Computed values

We ran r2SCAN on a neutral W vacancy in orthorhombic B₇WY₃ in No. 63 (W-rich) and found that its unrelaxed E_form is 5.01 eV.